Fm-3m Co(111) on Cmcm SrSn(010)
functional: r2SCAN+rVV10
ideal work of separation: 1.67 J m-2
minimum distance across the interface d_min: 2.71 Å
contact potential difference Φ(Co) − Φ(SrSn): 2.93 eV

tetragonal Sr2Ni3RhGe4 in P-4m2
functional: r²SCAN
elastic tensor component C11: 163 GPa
elastic tensor component C12: 51.2 GPa
elastic tensor component C13: 76.8 GPa
elastic tensor component C33: 134 GPa
elastic tensor component C44: 66.9 GPa
elastic tensor component C66: 36.3 GPa

monoclinic Hf2TiNi2Pd2As4 in Pm
functional: r²SCAN
ρλ product along the least favorable axis: 327 ×10⁻¹⁶ Ω m²

Na2SiO3 in Cmc21
functional: r²SCAN
remark: signs depend on the cell's orientation
r42: 0.17 pm/V
r51: 0.03 pm/V
r13: 0.02 pm/V